First-principles data

We ran PBEsol on monoclinic NaGaHfTe4 (space group Cm, no. 8) and found that its conventional cell volume (Z = 2) is 439.6 Å³.